{"compound": "CoN2V3", "space_group": "P63/mmc, hexagonal", "system": "at the lattice parameters of V3ZnN2", "method": "PBEsol+DMFT", "Sommerfeld constant [mJ/(mol K²)]": 26.064}
{"compound": "Ba2F18Na3Th3", "space_group": "Im-3m, cubic", "method": "r2SCAN+rVV10, harmonic, at constant volume", "C_V(298 K) from r2SCAN harmonic phonons [J/(mol K)]": 582}